First-principles data

compound & symmetry & theory & remark & net magnetic moment [μB per formula unit] \\
\hline
NaV2F5 & Imm2 & r2SCAN+U & - & 6.0 \\
Ca3AuV12O32 & P1 & hybrid DFT (HSE06) & the magnetic order is undecided & 3.00 \\
GaZnCuNi & F-43m & DFT (r2SCAN) & - & 0.00 \\
AmBaO3 & C2/c & DFT (r2SCAN) & - & 0.00 \\
Tl2CuNbS4 & Fddd & DFT (r2SCAN) & - & 0.00 \\
BiHoSe3 & R3m & r2SCAN+rVV10 & 4f moments left out & 0.00 \\
Au5AgPd3Mn2 & Cm & DFT (r2SCAN) & another spin order may be lower & 8.99 \\
Sn2InS4 & Cmmm & r2SCAN+rVV10 & - & 0.00 \\
Cs2NaFeF6 & Fm-3m & DFT (r2SCAN) & - & 0.00 \\
FeMnCuK2S4 & P4_222 & DFT (r2SCAN) & - & 0.00 \\
Mn2Te3 & P63/mcm & DFT (LDA) & - & 5.98 \\
TaHf2VO8 & Cmm2 & hybrid DFT (HSE06) & another spin order may be lower & 2.00 \\
CuAc2TlSe4 & I-42d & r2SCAN+rVV10 & - & 0.00 \\
Mg5Bi4Y15AsSe15 & R-3m & r2SCAN+rVV10 & - & 0.00 \\
Th2SiO6 & C2/c & DFT (r2SCAN) & - & 0.00 \\
chalcopyrite FeAgSe2 & - & r2SCAN+rVV10 & in its own antiferromagnetic order & 0.00 \\
PtZnLa2O6 & P2_1/c & DFT (r2SCAN) & - & 0.00 \\
RuLa4 & I4_1/amd & r2SCAN+rVV10 & - & 0.00 \\
ZrCuRb3S4 & P2_1 & DFT (r2SCAN) & - & 0.00 \\
zinc-blende MgTe & - & DFT (r2SCAN) & - & 0.00 \\
SnIrTh & P-62m & DFT (LDA) & - & 0.00 \\
ThTe3O8 & Ia-3 & hybrid DFT (HSE06) & - & 0.00 \\
HfMnRh2 & Fm-3m & DFT (r2SCAN) & - & 4.85 \\
TiTa2FeCoGeC3 & P4mm & DFT (r2SCAN) & the magnetic order is undecided & 1.00 \\